Simulation summary

At the HSE06 + SOC level, hole carriers in ordered Cd₀.₂₅Zn₀.₇₅Se in No. 38 shows a highest power factor normalised by the relaxation time at 300 K of 6.5 ×10¹⁰ W/(m K² s), a highest power factor normalised by the relaxation time at 600 K of 21 ×10¹⁰ W/(m K² s) and a highest power factor normalised by the relaxation time at 900 K of 40 ×10¹⁰ W/(m K² s).
At the r2SCAN + SOC level, electrons in Ti7Sn3O20 in Cmmm shows a highest power factor normalised by the relaxation time at 300 K of 5.2 ×10¹⁰ W/(m K² s), a highest power factor normalised by the relaxation time at 600 K of 12 ×10¹⁰ W/(m K² s) and a highest power factor normalised by the relaxation time at 900 K of 18 ×10¹⁰ W/(m K² s).
According to HSE06 + SOC, hole carriers in ZrSeS in No. 156 has a largest ratio of power factor to scattering time at 300 K with a thermopower of at least 100 μV/K in magnitude of 8.4 ×10¹⁰ W/(m K² s).
At the HSE06 + SOC level, electrons as charge carriers in Sr₂InGaS₅ in No. 36 shows a highest power factor normalised by the relaxation time at 300 K of 6.4 ×10¹⁰ W/(m K² s), a highest power factor normalised by the relaxation time at 600 K of 18 ×10¹⁰ W/(m K² s) and a highest power factor normalised by the relaxation time at 900 K of 32 ×10¹⁰ W/(m K² s).
According to r2SCAN + SOC, hole carriers in wurtzite beryllium monosulfide has a largest ratio of power factor to scattering time at 300 K with a thermopower of at least 100 μV/K in magnitude of 7.9 ×10¹⁰ W/(m K² s).
At the HSE06 + SOC level, hole carriers in cesium hexafluorobromate(V) in No. 148 (remark: The holes are so heavy that they may hop rather than move in bands, which the calculation assumes) shows a highest power factor normalised by the relaxation time at 300 K of 9.2 ×10¹⁰ W/(m K² s), a highest power factor normalised by the relaxation time at 600 K of 7.2 ×10¹⁰ W/(m K² s) and a highest power factor normalised by the relaxation time at 900 K of 5.5 ×10¹⁰ W/(m K² s).
At the r2SCAN + SOC level, electrons as charge carriers in AgTiVO₅ in No. 15 shows a largest ratio of power factor to scattering time at 300 K with a thermopower of at least 100 μV/K in magnitude of 7.8 ×10¹⁰ W/(m K² s).
At the r2SCAN + SOC level, hole carriers in ordered Sr₀.₈Ca₀.₂Te in No. 139 shows a highest power factor normalised by the relaxation time at 300 K of 5.1 ×10¹⁰ W/(m K² s), a highest power factor normalised by the relaxation time at 600 K of 12 ×10¹⁰ W/(m K² s) and a highest power factor normalised by the relaxation time at 900 K of 20 ×10¹⁰ W/(m K² s).
According to HSE06 + SOC, electrons as charge carriers in InSbSe₂ in No. 166 has a highest power factor normalised by the relaxation time at 300 K of 20 ×10¹⁰ W/(m K² s), a highest power factor normalised by the relaxation time at 600 K of 54 ×10¹⁰ W/(m K² s) and a highest power factor normalised by the relaxation time at 900 K of 95 ×10¹⁰ W/(m K² s).
According to r2SCAN + SOC, electrons as charge carriers in palmierite (lead potassium sulfate) has a highest power factor normalised by the relaxation time at 300 K of 11 ×10¹⁰ W/(m K² s), a highest power factor normalised by the relaxation time at 600 K of 11 ×10¹⁰ W/(m K² s) and a highest power factor normalised by the relaxation time at 900 K of 9.0 ×10¹⁰ W/(m K² s).
According to HSE06 + SOC, electrons as charge carriers in hexagonal lanthanum trihydroxide has a highest power factor normalised by the relaxation time at 300 K of 3.2 ×10¹⁰ W/(m K² s), a highest power factor normalised by the relaxation time at 600 K of 8.4 ×10¹⁰ W/(m K² s) and a highest power factor normalised by the relaxation time at 900 K of 14 ×10¹⁰ W/(m K² s).
According to HSE06 + SOC, holes in InGeO3 in C2/c has a highest power factor normalised by the relaxation time at 300 K of 8.3 ×10¹⁰ W/(m K² s), a highest power factor normalised by the relaxation time at 600 K of 14 ×10¹⁰ W/(m K² s) and a highest power factor normalised by the relaxation time at 900 K of 17 ×10¹⁰ W/(m K² s).
At the r2SCAN + SOC level, electrons as charge carriers in zinkosite (anhydrous zinc sulfate) shows a highest power factor normalised by the relaxation time at 300 K of 2.9 ×10¹⁰ W/(m K² s), a highest power factor normalised by the relaxation time at 600 K of 8.0 ×10¹⁰ W/(m K² s) and a highest power factor normalised by the relaxation time at 900 K of 14 ×10¹⁰ W/(m K² s).
According to HSE06 + SOC, holes in Sr2TaN3 in Cmc21 has a highest power factor normalised by the relaxation time at 300 K of 12 ×10¹⁰ W/(m K² s), a highest power factor normalised by the relaxation time at 600 K of 19 ×10¹⁰ W/(m K² s) and a highest power factor normalised by the relaxation time at 900 K of 21 ×10¹⁰ W/(m K² s).
At the HSE06 + SOC level, electrons as charge carriers in YBiO₄ in No. 14 shows a highest power factor normalised by the relaxation time at 300 K of 2.6 ×10¹⁰ W/(m K² s), a highest power factor normalised by the relaxation time at 600 K of 7.0 ×10¹⁰ W/(m K² s) and a highest power factor normalised by the relaxation time at 900 K of 12 ×10¹⁰ W/(m K² s).
At the r2SCAN + SOC level, hole carriers in MgHgSi₂As₄ in No. 82 (remark: The undoped crystal's own electrons and holes change the coefficient by 10 μV/K or more up to 10¹⁸ per cm³ at 900 K, and the second set's often at heavier doping and lower temperature too. Those values hang on the gap, and on giving electrons and holes the same relaxation time. r2SCAN usually makes a gap too narrow. HSE06 gives these bands a gap of 1.46 eV) shows a largest ratio of power factor to scattering time at 300 K with a thermopower of at least 100 μV/K in magnitude of 21 ×10¹⁰ W/(m K² s).
At the HSE06 + SOC level, electrons as charge carriers in AgZnAsS₃ in No. 9 shows a highest power factor normalised by the relaxation time at 300 K of 19 ×10¹⁰ W/(m K² s), a highest power factor normalised by the relaxation time at 600 K of 43 ×10¹⁰ W/(m K² s) and a highest power factor normalised by the relaxation time at 900 K of 56 ×10¹⁰ W/(m K² s).
At the HSE06 + SOC level, electrons as charge carriers in Lu₄Hf₃O₁₂ in No. 2 shows a highest power factor normalised by the relaxation time at 300 K of 7.2 ×10¹⁰ W/(m K² s), a highest power factor normalised by the relaxation time at 600 K of 17 ×10¹⁰ W/(m K² s) and a highest power factor normalised by the relaxation time at 900 K of 22 ×10¹⁰ W/(m K² s).
According to r2SCAN + SOC, electrons as charge carriers in BaCuSb in No. 194 (remark: The undoped crystal's own electrons and holes change the coefficient by 10 μV/K or more up to 10²⁰ per cm³ at 300 K, up to 10²⁰ at 600 K and up to 10²¹ at 900 K, and the second set's often at heavier doping and lower temperature too. Those values, of which some even have their sign reversed, hang on the overlap, and on giving electrons and holes the same relaxation time. r2SCAN can close a real gap. HSE06 gives these bands no gap) has a highest power factor normalised by the relaxation time at 300 K of 7.4 ×10¹⁰ W/(m K² s), a highest power factor normalised by the relaxation time at 600 K of 25 ×10¹⁰ W/(m K² s) and a highest power factor normalised by the relaxation time at 900 K of 41 ×10¹⁰ W/(m K² s).
According to r2SCAN + SOC, hole carriers in cubic Ba₂BiTaO₆ in No. 225 has a highest power factor normalised by the relaxation time at 300 K of 9.7 ×10¹⁰ W/(m K² s), a highest power factor normalised by the relaxation time at 600 K of 28 ×10¹⁰ W/(m K² s) and a highest power factor normalised by the relaxation time at 900 K of 55 ×10¹⁰ W/(m K² s).
According to r2SCAN + SOC, electrons in GeSb2Te4 in R3m (remark: The undoped crystal's own electrons and holes change the coefficient by 10 μV/K or more up to 10¹⁹ per cm³ at 300 K, up to 10²⁰ at 600 K and up to 10²⁰ at 900 K, and the second set's often at heavier doping and lower temperature too. Those values, of which some even have their sign reversed, hang on the overlap, and on giving electrons and holes the same relaxation time. r2SCAN can close a real gap. HSE06 gives these bands no gap) has a largest ratio of power factor to scattering time at 600 K with a thermopower of at least 100 μV/K in magnitude of 47 ×10¹⁰ W/(m K² s).
At the r2SCAN + SOC level, electrons as charge carriers in Ca₂TiO₄ in No. 70 shows a highest power factor normalised by the relaxation time at 300 K of 3.4 ×10¹⁰ W/(m K² s), a highest power factor normalised by the relaxation time at 600 K of 9.0 ×10¹⁰ W/(m K² s) and a highest power factor normalised by the relaxation time at 900 K of 15 ×10¹⁰ W/(m K² s).
According to r2SCAN + SOC, hole carriers in Ag₃Bi₃TiS₈ in No. 166 (remark: The undoped crystal's own electrons and holes change the coefficient by 10 μV/K or more up to 10¹⁸ per cm³ at 600 K and up to 10¹⁹ at 900 K, and the second set's often at heavier doping and lower temperature too. Those values hang on the gap, and on giving electrons and holes the same relaxation time. r2SCAN usually makes a gap too narrow. HSE06 gives these bands a gap of 0.89 eV) has a largest ratio of power factor to scattering time at 300 K with a thermopower of at least 100 μV/K in magnitude of 11 ×10¹⁰ W/(m K² s).
At the r2SCAN + SOC level, electrons in ZnP2 in Pna21 shows a highest power factor normalised by the relaxation time at 300 K of 10 ×10¹⁰ W/(m K² s), a highest power factor normalised by the relaxation time at 600 K of 28 ×10¹⁰ W/(m K² s) and a highest power factor normalised by the relaxation time at 900 K of 44 ×10¹⁰ W/(m K² s).
At the HSE06 + SOC level, electrons as charge carriers in Mg₂Al₂Te₂Se₃ in No. 164 shows a highest power factor normalised by the relaxation time at 300 K of 14 ×10¹⁰ W/(m K² s), a highest power factor normalised by the relaxation time at 600 K of 36 ×10¹⁰ W/(m K² s) and a highest power factor normalised by the relaxation time at 900 K of 63 ×10¹⁰ W/(m K² s).
According to r2SCAN + SOC, hole carriers in Ba₂UO₂(PO₄)₂ in No. 2 (remark: The holes are so heavy that they may hop rather than move in bands, which the calculation assumes) has a highest power factor normalised by the relaxation time at 300 K of 1.4 ×10¹⁰ W/(m K² s) and a highest power factor normalised by the relaxation time at 600 K of 1.1 ×10¹⁰ W/(m K² s).
According to r2SCAN + SOC, electrons as charge carriers in Li₈N₂Se in No. 109 has a highest power factor normalised by the relaxation time at 300 K of 12 ×10¹⁰ W/(m K² s), a highest power factor normalised by the relaxation time at 600 K of 26 ×10¹⁰ W/(m K² s) and a highest power factor normalised by the relaxation time at 900 K of 34 ×10¹⁰ W/(m K² s).
According to r2SCAN + SOC, hole carriers in Ag₂MgSiTe₄ in No. 121 (remark: The undoped crystal's own electrons and holes change the coefficient by 10 μV/K or more up to 10¹⁸ per cm³ at 900 K, and the second set's often at heavier doping and lower temperature too. Those values hang on the gap, and on giving electrons and holes the same relaxation time. r2SCAN usually makes a gap too narrow. HSE06 gives these bands a gap of 1.22 eV) has a highest power factor normalised by the relaxation time at 300 K of 10 ×10¹⁰ W/(m K² s), a highest power factor normalised by the relaxation time at 600 K of 30 ×10¹⁰ W/(m K² s) and a highest power factor normalised by the relaxation time at 900 K of 48 ×10¹⁰ W/(m K² s).
At the HSE06 + SOC level, electrons as charge carriers in silver metaborate in No. 15 shows a highest power factor normalised by the relaxation time at 300 K of 4.5 ×10¹⁰ W/(m K² s), a highest power factor normalised by the relaxation time at 600 K of 12 ×10¹⁰ W/(m K² s) and a highest power factor normalised by the relaxation time at 900 K of 22 ×10¹⁰ W/(m K² s).
At the r2SCAN + SOC level, electrons as charge carriers in Y₃WB₇ in No. 63 (remark: The undoped crystal's own electrons and holes change the coefficient by 10 μV/K or more up to 10²¹ per cm³ at 300 K, up to 10²¹ at 600 K and up to 10²¹ at 900 K, and the second set's often at heavier doping and lower temperature too. Those values hang on the overlap, and on giving electrons and holes the same relaxation time. r2SCAN can close a real gap. HSE06 gives these bands no gap) shows a highest power factor normalised by the relaxation time at 300 K of 4.8 ×10¹⁰ W/(m K² s), a highest power factor normalised by the relaxation time at 600 K of 9.8 ×10¹⁰ W/(m K² s) and a highest power factor normalised by the relaxation time at 900 K of 7.6 ×10¹⁰ W/(m K² s).
According to HSE06 + SOC, hole carriers in K₂Se₂O₇ in No. 15 (remark: The holes are so heavy that they may hop rather than move in bands, which the calculation assumes) has a highest power factor normalised by the relaxation time at 300 K of 3.4 ×10¹⁰ W/(m K² s), a highest power factor normalised by the relaxation time at 600 K of 3.7 ×10¹⁰ W/(m K² s) and a highest power factor normalised by the relaxation time at 900 K of 3.5 ×10¹⁰ W/(m K² s).
At the r2SCAN + SOC level, holes in BaTi(PO4)2 in C2/m shows a highest power factor normalised by the relaxation time at 300 K of 14 ×10¹⁰ W/(m K² s), a highest power factor normalised by the relaxation time at 600 K of 26 ×10¹⁰ W/(m K² s) and a highest power factor normalised by the relaxation time at 900 K of 32 ×10¹⁰ W/(m K² s).